First-principles data

Compound; Space group; Case; Theory; Result
LaSiTe3; R-3; (0001) surface; DFT-r2SCAN; surface ionization energy 6.19 eV
FeIr4ZnGa2; P4/mmm; -; DFT (LDA); "N(E) within ~0.4 eV of EF 0.491 states/eV per atom; near-EF spin polarization -26.75 %; Voigt–Reuss–Hill shear modulus 103.8 GPa; polycrystalline Young's modulus (Hill) 276.0 GPa; elastic tensor component C11 418.6 GPa; elastic tensor component C12 169.5 GPa"
La2MoO6; I41/acd; at 300 kelvin; DFT-r2SCAN; "upper cut-off frequency enclosing 50% of the integrated spectral thermal conductivity κ(ω) 65 cm^-1; upper cut-off frequency enclosing 90% of the integrated spectral thermal conductivity κ(ω) 390 cm^-1"
Hf3TaSe6Te2; P2/m; -; r2SCAN+D3(BJ); min. optical phonon freq. at Γ (imag. as negative) 20.01 cm^-1